{"formula": "BeTe (beryllium telluride)", "sg": "F-43m, #216", "xc": "GW (G₀W₀@r²SCAN)", "calculated band gap [eV]": 3.26, "experimental value": "band gap = 2.8 eV (indirect)"}
{"formula": "ThOTe (thorium oxytelluride)", "sg": "P4/nmm, #129", "xc": "r2SCAN", "elastic constant (C11) [GPa]": 165, "elastic constant (C12) [GPa]": 35.2, "elastic constant (C13) [GPa]": 17.2, "elastic constant (C33) [GPa]": 16.2, "elastic constant (C44) [GPa]": 20.2, "elastic constant (C66) [GPa]": 59.1}
{"formula": "Sc4Ga2O", "case": "thin (100)-oriented layer, about 8 Å thick, orientation given in the ordered crystal's axes, with aluminum in place of the outermost scandium", "xc": "HISS", "calculated band gap [eV]": 0.00}
{"formula": "La2ZnO4", "sg": "C2/m", "xc": "HSE06", "electronic permittivity": 3.66, "refractive index": 1.91, "birefringence": 0.047, "reflectance below the gap": 0.098, "electronic polarisability [Å³ per formula unit]": 13.2}
{"formula": "MgCdSnS3", "sg": "P3m1, #156", "case": "-0.5% (11-20) biaxial strain", "xc": "HSE06", "lowest optical phonon at the zone centre (negative if imaginary) [cm⁻¹]": 55.67}
{"formula": "NbO2F (niobium dioxyfluoride)", "sg": "Imma, #74", "xc": "r2SCAN", "nearest neighbours (Nb–O) [Å]": 1.84, "nearest neighbours (Nb–F) [Å]": 1.96}
{"formula": "Sn(101) on a TiAlN2(001) [rock salt (100)] substrate", "xc": "r²SCAN+rVV10", "work of separation [J/m²]": 1.45, "shortest distance across [Å]": 2.88, "contact potential [eV]": 2.70}
{"formula": "CaPtSe3", "sg": "P63/mmc, #194", "xc": "r2SCAN", "density of states within about 0.2 eV of the Fermi level [states/eV per atom]": 0.096}
{"formula": "FeMo2S4", "sg": "C2/c, #15", "case": "(20-1) slab, outermost layer half a plane of S, subsurface Mo, Mo, half a plane of S, half a plane of S, 2 S and 2 S, from the bulk band edges", "xc": "r2SCAN", "surface electron affinity [eV]": 4.67}
{"formula": "Ra2ScAmO6", "sg": "Fm-3m, #225", "xc": "r2SCAN", "energy above hull [meV/atom]": 0.0, "cohesive energy [eV/atom]": 5.77, "density [g/cm³]": 8.92, "formation energy with spin-orbit coupling [eV/atom]": -3.199}
{"formula": "Sr2C3", "sg": "I-43d, #220", "xc": "r2SCAN", "net magnetic moment [μB/atom]": 0.00}
{"formula": "C10H8N6O4Tl2", "sg": "P21/c, #14", "xc": "r²SCAN + SOC", "valence spin splitting [meV]": 0.00, "valence spin splitting coefficient α [eV Å]": 0.00, "conduction spin splitting [meV]": 0.00, "conduction spin splitting coefficient α [eV Å]": 0.00}
{"formula": "LiCaAs", "sg": "Pnma, #62", "xc": "r²SCAN shifted to the HSE06 gap", "refractive index at long wavelengths": 2.78, "electronic permittivity": 7.72, "refractive index at 589 nm": 3.19, "birefringence at long wavelengths": 0.035, "birefringence at 589 nm": 0.056, "onset of direct absorption at 1 per μm [eV]": 2.37}
{"formula": "RbCeAgS3", "sg": "Cmcm, #63", "xc": "HSE06", "calculated least direct gap [eV]": 2.08, "calculated band gap with spin-orbit coupling [eV]": 1.77, "calculated least direct gap with spin-orbit coupling [eV]": 1.93}
{"formula": "film of Ga2AsP(100) [zincblende (110)] on AuBr(001)", "xc": "r²SCAN+rVV10 with HSE06 band edges", "valence offset (film less substrate) [eV]": 0.50, "conduction offset (film less substrate) [eV]": -0.25}
{"formula": "PtSi2", "sg": "Cmce", "xc": "r2SCAN", "resistivity times mean free path along worst axis [×10⁻¹⁶ Ω m²]": 28.3}
{"formula": "MgPtO2", "sg": "Cmmm, #65", "xc": "r2SCAN", "mean Bader charge (Mg) [e]": 1.75, "mean Bader charge (Pt) [e]": 0.81, "mean Bader charge (O) [e]": -1.28}
{"formula": "TaNbSe2S2", "sg": "Pm, #6", "case": "SL with (m, n) = (2, 2)", "xc": "HSE06+D3(BJ)", "calculated band gap [eV]": 0.00}
{"formula": "Rb2CeBr2Cl4", "sg": "I4/mmm, #139", "xc": "r²SCAN+rVV10", "volume [Å³/atom]": 31.9}
{"formula": "Sr2CoTeO6", "sg": "P21/c, #14", "xc": "r²SCAN+U", "formation energy [eV/atom]": -2.24}
{"formula": "TiSnF6", "sg": "Fm-3m, #225", "xc": "r2SCAN", "energy above hull [meV/atom]": 49, "cohesive energy [eV/atom]": 4.81, "density [g/cm³]": 3.01, "formation energy with spin-orbit coupling [eV/atom]": -3.155}
{"formula": "AgInMo2O8 (silver indium molybdate)", "sg": "P-3m1, #164", "case": "(10-12) slab, outermost layer O (out of MoO4), subsurface MoO3 (out of MoO4) and AgIn", "xc": "r2SCAN", "filled surface states above valence top [eV]": 0.33, "tensile surface stress averaged over directions [N/m]": 0.7}
{"formula": "AgMgScF6", "sg": "P-31c, #163", "xc": "r2SCAN", "hole mass (in the ab plane) [m_e]": 12, "hole mass (along c) [m_e]": 7.4}
{"formula": "MnPd4Cu", "sg": "P-1", "xc": "r2SCAN", "density of states within about 0.4 eV of the Fermi level [states/eV per atom]": 0.683, "largest spin moment on one atom [μB]": 4.222}